DFT results

We ran r²SCAN on CrBe4Al (P-3m1) and found that its ΔEf is -0.12 eV per atom.
When the H_i defect in PdSO4 (palladium(II) sulfate) (C2/c) is calculated with r2SCAN with HSE06 band edges, the (+/0) CTL above the VBM is 1.96 eV, the (+/0) CTL below the CBM is 1.20 eV, the (0/-) CTL above the VBM is 2.68 eV and the (0/-) CTL below the CBM is 0.47 eV.
We ran r2SCAN+rVV10 on C28H22Ag2Cl2O8 (P-1) and found that its O 2p orbital occupancy per atom is 4.7, its oxygen 2p band centre (filled states only, valence band top at zero) is -4.49 eV, its Cl 3p orbital occupancy per atom is 1.4 and its chlorine 3p band centre (filled states only, valence band top at zero) is -9.06 eV.
When Tl2AgCeCl6 (P21/c) is calculated with r2SCAN+U, the volume is 29.7 Å³ per atom.
When Ag2SiP2 (I-42d) is calculated with HSE06 with spin–orbit coupling, the intrinsic electrical conductivity divided by the relaxation time at room temperature is 6.3e-06 ×10¹⁸ per Ω m s, the intrinsic electrical conductivity divided by the relaxation time at 600 K is 0.0069 ×10¹⁸ per Ω m s and the intrinsic electrical conductivity divided by the relaxation time at 900 K is 0.092 ×10¹⁸ per Ω m s.
We ran HSE06 on CoAl3 (P63/mmc) (+0.75% uniaxial strain along [0001]) and found that its volume is 13.7 Å³ per atom.
When a neutral Ni vacancy in NiGa2 (I4/mmm) is calculated with r²SCAN, the change in net magnetic moment per vacancy is 0.00 μ_B.
We ran HSE06 on CdZnGe2P4 (I-4) and found that its calculated energy band gap is 1.85 eV.
When ordered Ta0.75Nb0.25Mo2 (Immm) is calculated with r²SCAN, the absorption cross section per particle volume (C_abs/V) for a small sphere immersed in water, 400 to 700 nm is 9.7 μm²/μm³ and the absorption cross section per particle volume (C_abs/V) for a small sphere immersed in water, 700 to 1350 nm is 4.0 μm²/μm³.
We ran SevenNet-l3i5 (machine-learned potential) on Ni2CuGa4 (I4/mmm) and found that its volume is 14.0 Å³ per atom.
We ran r²SCAN on Y2Cu5Al5 (Pmmm) and found that its interband ε2 at 0.5 eV is 36, its interband ε2 at 0.75 eV is 18, its interband ε2 at 1 eV is 15, its interband ε2 at 1.25 eV is 16, its interband ε2 at 1.5 eV is 19 and its interband ε2 at 2 eV is 21.
When TlCuCr4Se8 (F-43m) is calculated with r²SCAN, the total magnetic moment per atom is 0.85 Bohr magnetons per atom.
We ran r²SCAN on marcasite FeS2 (Pnnm) and found that its hole Fröhlich coupling constant is 0.180, its Eb (hole polaron) is 9.6 meV, its polaron mass for holes is 0.86 m_e and its averaged LO-phonon energy ELO is 53 meV.
We ran r²SCAN on YNi2Sb2 (P4/nmm) and found that its principal EFG component Vzz at the Y site is 0.98 ×10²¹ V/m² and its quadrupole asymmetry parameter for yttrium is 0.00.
We ran r2SCAN+U on NaNiF4 (P21/c) and found that its Ni magnetic moment is 0.97 μ_B.
We ran r2SCAN+rVV10 on CuMo6Te6 (C2/m) and found that its product of resistivity and electron mean free path along the least favourable axis is 147 ×10⁻¹⁶ Ω m².
When cubic ZnS(110) on top of KMgF3(100) is calculated with r2SCAN+rVV10, the separation work is 0.313 J/m^2, the minimum interfacial distance is 2.19 Å and the interfacial dipole is 0.843 eV.
When Ag4Zn5Ga2 (C2/m) is calculated with r²SCAN, the product of resistivity and electron mean free path along the least favourable axis is 12.5 ×10⁻¹⁶ Ω m².
We ran r²SCAN on the (1 1 2) facet of NaBaTaReO6 (P4/nmm) and found that its surface energy is 1.16 J/m^2.
When Ca3IrN3 (Cmcm) is calculated with r²SCAN, the total magnetic moment per atom is 0.00 Bohr magnetons per atom.
When Si30.6Ca10.5Al2.6O18N38.3 glass is calculated with r2SCAN+rVV10 (remark: a learned potential made the glass), the high-frequency relative permittivity (ε∞) is 3.53 and the static dielectric constant ε0 is 9.12.
We ran LDA on a neutral Ni vacancy in UNi2P2 (I4/mmm) (25-atom cell, from the pure elements) and found that its ΔEf is 0.89 eV.
When free carriers (electrons) in Ca2Pt3O8 (R-3m) is calculated with HSE06 with spin–orbit coupling, the S (300 K, doping 1e+18 cm⁻³) is -696 μV/K, the S (300 K, doping 1e+19 cm⁻³) is -498 μV/K, the S (300 K, doping 1e+20 cm⁻³) is -302 μV/K and the S (300 K, doping 1e+21 cm⁻³) is -116 μV/K.
When LaIr3B (R3m) is calculated with r²SCAN, the ΔEf is -0.68 eV per atom.
When KP3O8 (P-3) is calculated with r²SCAN, the ab-plane hole mass is 3.6 m_e and the c-axis hole effective mass is 2.8 m_e.
When the (10-10) facet of Ti3Mo3Ge2Si (P-62m) (12.0 Å film) is calculated with LDA, the DOS within ~0.2 eV of EF is 0.844 states/eV per atom.
When Rb3NaIr2O8 (C2/m) is calculated with r²SCAN, the site-averaged Ir spin moment (incl. induced contributions) is 0.96 μ_B.
When F on O's site next to Sc on Hf's site in HfO2 (Pca21) is calculated with r²SCAN, the lowest energy found relative to the nearest-neighbour configuration for defects 4.8 Å apart in charge state 0 is 0.32 eV and the lowest energy found relative to the nearest-neighbour configuration for defects 4.94 Å apart in charge state 0 is 0.32 eV.
When Mo3SSe4Te (Cm) (-1.2% biaxial strain in the (100) plane) is calculated with PET-OMat-S+D3(BJ) (machine-learned potential), the lowest zone-centre optic mode frequency (negative when imaginary) is 88.87 cm-1.
We ran r²SCAN on HfZr2Ni4Bi2Sb2 (I-42m) and found that its single-crystal elastic constant C11 is 207 GPa, its single-crystal elastic constant C12 is 65.3 GPa, its single-crystal elastic constant C13 is 66.6 GPa, its single-crystal elastic constant C33 is 202 GPa, its single-crystal elastic constant C44 is 58.8 GPa and its single-crystal elastic constant C66 is 63.9 GPa.
When free carriers (electrons) in Ba3P3N7 (P2/c) is calculated with r2SCAN with spin–orbit coupling, the (S²σ/τ)_max at room temperature is 9.2 ×10¹⁰ W/(m K² s), the (S²σ/τ)_max at T = 600 K is 16 ×10¹⁰ W/(m K² s) and the (S²σ/τ)_max at T = 900 K is 19 ×10¹⁰ W/(m K² s).
We ran r2SCAN+rVV10 on AuF (gold(I) fluoride) (Pnma) and found that its avg. on-site spring constant k of Au is 264 N/m and its avg. on-site spring constant k of F is 102 N/m.